ThZnPN (space group P4/nmm)
functional: r2SCAN
ρ_calc: 7.88 g/cm³
energy relative to competing phases: 31 meV per atom
crystal binding energy relative to isolated atoms: 5.22 eV per atom